Calculations on Zn5Be3Te8 (P-4) with r²SCAN with the gap of HSE06, with independent particles yield a film's extinction coefficient k at 633 nm of 0.00 and a film's refractive index n at 633 nm of 2.85.